DFT results

[r2SCAN] rocksalt CsF: volume of the unit cell = 217.6 Å³, number of formula units Z = 4
[rigid-ion Morse (force field)] Si₂GeO₆ in C2: volume of the unit cell = 247.4 Å³, number of atoms in the cell = 18
[MACE-MPA-0 (machine-learned potential)] Mg2AlSi2 in Immm: volume of the unit cell = 184.8 Å³, number of atoms in the cell = 10
[PET-OMat-S (machine-learned potential)] ScAuGe in P6₃mc: volume of the unit cell (Z = 2) = 114.0 Å³, volume per atom = 19.01 Å³
[PBEsol] Zn₂SnSiAs₄ in I4̄: volume of the unit cell (16 atoms) = 369.5 Å³
[r2SCAN+SOC] HfAu₂CuZn₂ in C2/m: volume of the unit cell = 193.1 Å³, number of atoms in the cell = 12
[optPBE-vdW] V₅Os in Cmmm: volume of the unit cell = 161.7 Å³, number of atoms in the cell = 12
[r2SCAN] KAuSb in Cmcm: volume of the unit cell = 783.4 Å³, number of atoms in the cell = 24